Within r²SCAN+SOC, Ag2CdSnTe3S [Cm] (remark: The undoped crystal's own electrons and holes change the coefficient by 10 μV/K or more up to 10¹⁸ per cm³ at 300 K, up to 10¹⁹ at 600 K and up to 10²⁰ at 900 K, and the second set's often at heavier doping and lower temperature too. Those values, of which some even have their sign reversed, hang on the gap, and on giving electrons and holes the same relaxation time. r2SCAN usually makes a gap too narrow. HSE06 gives these bands a gap of 0.57 eV) is found to have a undoped conductivity over relaxation time (best conducting, 300 K) of 0.037 ×10¹⁸ per Ω m s, a undoped conductivity over relaxation time (best conducting, 600 K) of 0.51 ×10¹⁸ per Ω m s, a undoped conductivity over relaxation time (best conducting, 900 K) of 1.7 ×10¹⁸ per Ω m s, a undoped conductivity over relaxation time (second, 300 K) of 0.021 ×10¹⁸ per Ω m s, a undoped conductivity over relaxation time (second, 600 K) of 0.35 ×10¹⁸ per Ω m s and a undoped conductivity over relaxation time (second, 900 K) of 1.2 ×10¹⁸ per Ω m s.

Within HSE06+SOC, TiCaN₂ [Pmmn, orthorhombic] is found to have a undoped conductivity over relaxation time (a, 900 K) of 0.00011 ×10¹⁸ per Ω m s, a undoped conductivity over relaxation time (b, 900 K) of 0.00010 ×10¹⁸ per Ω m s and a undoped conductivity over relaxation time (c, 900 K) of 9.4e-06 ×10¹⁸ per Ω m s.

Within r²SCAN+SOC, NiTaB₂ [Pnma, orthorhombic] (remark: The undoped crystal's own electrons and holes change the coefficient by 10 μV/K or more up to 10²¹ per cm³ at 300 K, up to 10²¹ at 600 K and up to 10²¹ at 900 K, and the second set's often at heavier doping and lower temperature too. Those values hang on the overlap, and on giving electrons and holes the same relaxation time. r2SCAN can close a real gap. HSE06 gives these bands no gap) is found to have a undoped conductivity over relaxation time (a, 300 K) of 290 ×10¹⁸ per Ω m s, a undoped conductivity over relaxation time (a, 600 K) of 290 ×10¹⁸ per Ω m s, a undoped conductivity over relaxation time (a, 900 K) of 300 ×10¹⁸ per Ω m s, a undoped conductivity over relaxation time (b, 300 K) of 170 ×10¹⁸ per Ω m s, a undoped conductivity over relaxation time (b, 600 K) of 170 ×10¹⁸ per Ω m s and a undoped conductivity over relaxation time (b, 900 K) of 180 ×10¹⁸ per Ω m s.

Within r²SCAN+SOC, SnCdSbP [Cc, monoclinic] (remark: The undoped crystal's own electrons and holes change the coefficient by 10 μV/K or more up to 10¹⁸ per cm³ at 600 K and up to 10¹⁹ at 900 K, and the second set's often at heavier doping and lower temperature too. Those values, of which some even have their sign reversed, hang on the gap, and on giving electrons and holes the same relaxation time. r2SCAN usually makes a gap too narrow. HSE06 gives these bands a gap of 0.56 eV) is found to have a undoped conductivity over relaxation time (best conducting, 300 K) of 0.0070 ×10¹⁸ per Ω m s, a undoped conductivity over relaxation time (best conducting, 600 K) of 0.23 ×10¹⁸ per Ω m s, a undoped conductivity over relaxation time (best conducting, 900 K) of 0.89 ×10¹⁸ per Ω m s, a undoped conductivity over relaxation time (second, 300 K) of 0.0043 ×10¹⁸ per Ω m s, a undoped conductivity over relaxation time (second, 600 K) of 0.15 ×10¹⁸ per Ω m s and a undoped conductivity over relaxation time (second, 900 K) of 0.61 ×10¹⁸ per Ω m s.

Within HSE06+SOC, Ba₂Ge [Pnma, orthorhombic] is found to have a undoped conductivity over relaxation time (a, 300 K) of 0.0014 ×10¹⁸ per Ω m s, a undoped conductivity over relaxation time (a, 600 K) of 0.091 ×10¹⁸ per Ω m s, a undoped conductivity over relaxation time (a, 900 K) of 0.50 ×10¹⁸ per Ω m s, a undoped conductivity over relaxation time (b, 300 K) of 0.0033 ×10¹⁸ per Ω m s, a undoped conductivity over relaxation time (b, 600 K) of 0.20 ×10¹⁸ per Ω m s and a undoped conductivity over relaxation time (b, 900 K) of 1.0 ×10¹⁸ per Ω m s.

In₄SiS₄ [Cc, monoclinic] was studied in r²SCAN+SOC (remark: The undoped crystal's own electrons and holes change the coefficient by 10 μV/K or more up to 10¹⁸ per cm³ at 900 K, and the second set's often at heavier doping and lower temperature too. Those values hang on the gap, and on giving electrons and holes the same relaxation time. r2SCAN usually makes a gap too narrow. HSE06 gives these bands a gap of 1.18 eV), where its undoped conductivity over relaxation time (600 K) equals 0.00073 ×10¹⁸ per Ω m s and its undoped conductivity over relaxation time (900 K) equals 0.029 ×10¹⁸ per Ω m s.

ZnCdTe₂ [R3m, rhombohedral] was studied in r²SCAN+SOC, where its undoped conductivity over relaxation time (600 K) equals 0.00014 ×10¹⁸ per Ω m s and its undoped conductivity over relaxation time (900 K) equals 0.0072 ×10¹⁸ per Ω m s.

AlZn₂AgSe₄ [I4̄2m, tetragonal] was studied in r²SCAN+SOC, where its undoped conductivity over relaxation time (a, 900 K) equals 0.00031 ×10¹⁸ per Ω m s and its undoped conductivity over relaxation time (c, 900 K) equals 0.00032 ×10¹⁸ per Ω m s.

Within r²SCAN+SOC, MgHg3Te4 [P-43m] (remark: The undoped crystal's own electrons and holes change the coefficient by 10 μV/K or more up to 10¹⁸ per cm³ at 300 K, up to 10¹⁹ at 600 K and up to 10¹⁹ at 900 K, and the second set's often at heavier doping and lower temperature too. Those values, of which some even have their sign reversed, hang on the gap, and on giving electrons and holes the same relaxation time. r2SCAN usually makes a gap too narrow. HSE06 gives these bands a gap of 0.48 eV) is found to have a undoped conductivity over relaxation time (300 K) of 0.051 ×10¹⁸ per Ω m s, a undoped conductivity over relaxation time (600 K) of 0.46 ×10¹⁸ per Ω m s and a undoped conductivity over relaxation time (900 K) of 1.2 ×10¹⁸ per Ω m s.

InCa₂N [Cmcm, orthorhombic] was studied in HSE06+SOC, where its undoped conductivity over relaxation time (a, 300 K) equals 270 ×10¹⁸ per Ω m s, its undoped conductivity over relaxation time (a, 600 K) equals 270 ×10¹⁸ per Ω m s and its undoped conductivity over relaxation time (a, 900 K) equals 270 ×10¹⁸ per Ω m s.

Within HSE06+SOC, K2AgSb [Cmcm] is found to have a undoped conductivity over relaxation time (900 K) of 0.00031 ×10¹⁸ per Ω m s.

DyPdSb [P63mc] was studied in DFT-HSE06, where its undoped conductivity over relaxation time (300 K) equals 21 ×10¹⁸ per Ω m s, its undoped conductivity over relaxation time (600 K) equals 24 ×10¹⁸ per Ω m s and its undoped conductivity over relaxation time (900 K) equals 29 ×10¹⁸ per Ω m s.

Within r²SCAN+SOC, Bi₂TeSe₂ [R3m, rhombohedral] (remark: The undoped crystal's own electrons and holes change the coefficient by 10 μV/K or more up to 10¹⁸ per cm³ at 300 K, up to 10¹⁹ at 600 K and up to 10²⁰ at 900 K, and the second set's often at heavier doping and lower temperature too. Those values, of which some even have their sign reversed, hang on the gap, and on giving electrons and holes the same relaxation time. r2SCAN usually makes a gap too narrow. HSE06 gives these bands a gap of 0.05 eV) is found to have a undoped conductivity over relaxation time (300 K) of 0.23 ×10¹⁸ per Ω m s, a undoped conductivity over relaxation time (600 K) of 1.3 ×10¹⁸ per Ω m s and a undoped conductivity over relaxation time (900 K) of 3.3 ×10¹⁸ per Ω m s.

Within r²SCAN+SOC, Sc₅CuS₈ [F4̄3m, cubic] (remark: The undoped crystal's own electrons and holes change the coefficient by 10 μV/K or more up to 10¹⁸ per cm³ at 900 K, and the second set's often at heavier doping and lower temperature too. Those values hang on the gap, and on giving electrons and holes the same relaxation time. r2SCAN usually makes a gap too narrow. HSE06 gives these bands a gap of 2.09 eV) is found to have a undoped conductivity over relaxation time (600 K) of 0.00013 ×10¹⁸ per Ω m s and a undoped conductivity over relaxation time (900 K) of 0.012 ×10¹⁸ per Ω m s.

Within HSE06+SOC, TaLi₂O₃ [C2/m, monoclinic] is found to have a undoped conductivity over relaxation time (900 K) of 0.0012 ×10¹⁸ per Ω m s.

Within HSE06+SOC, chalcopyrite magnesium silicon arsenide is found to have a undoped conductivity over relaxation time (900 K) of 6.6e-05 ×10¹⁸ per Ω m s.